Computed values

| compound | symmetry | functional | crystallographic density Dx [g/cm³] | energy relative to competing phases [meV/atom] | cohesive energy per atom [eV/atom] | expt. |
|---|---|---|---|---|---|---|
| SrTeO3 | R3c | DFT-r2SCAN | 4.94 | 85 | 4.54 | SrTeO3 (phase not stated): density = 4.82 g/cm³ |